At the r2SCAN+rVV10 level, MoNb₄Se₉S in R3m shows a μ_0M of 0.12 T and a degree of spin polarisation at the Fermi energy of -68 %. According to r2SCAN with HSE06 band edges, the Hf₂Ga₃–3C-SiC(100) interface (remark: this method failed its lab check) has an electron Schottky barrier of 0.42 eV and a hole Schottky barrier of 1.80 eV.